crystal & space group & functional & result \\
\hline
Ge₅Rh₄ & P-4c2, no. 116 & r2SCAN & volume of the unit cell 576.0 Å³; number of formula units Z 4 \\
BaCuSn₃ & I4mm, no. 107 & HSE06 & volume of the conventional unit cell 270.6 Å³; number of formula units Z 2 \\
In₅S₁₂Tb₃ & P2₁/m, no. 11 & HSE06 & volume of the conventional unit cell (Z = 2) 902.0 Å³; volume per atom 22.55 Å³ \\
TiCu2Au & F-43m & r2SCAN & volume of the conventional unit cell (16 atoms) 227.5 Å³ \\
O₂SrTi & Cmcm, no. 63 & r2SCAN+U & cell volume V (16 atoms) 250.9 Å³; volume per atom 15.68 Å³ \\
NiSnSe & P213 & PET-MAD-S 1.6 (machine-learned potential) & unit cell volume (12 atoms) 222.5 Å³ \\
Cd₂InKS₂Se₂ & Fmm2, no. 42 & r2SCAN-L & conventional cell volume 916.7 Å³; number of formula units Z 4; volume per atom 28.65 Å³ \\
Ca₃Se₄Sn & Cmmm, no. 65 & r2SCAN & cell volume (16 atoms) 428.6 Å³; volume per atom 26.79 Å³ \\